Task: estimate the HSE06 result for LaSbO4 [Pbcn].
Answer: unit cell volume 360.5 Å³, number of atoms in the cell 24 and volume per atom 15.02 Å³

Task: estimate the r²SCAN result for YSc2GaN4 [Cmmm].
Answer: unit cell volume (16 atoms) 188.5 Å³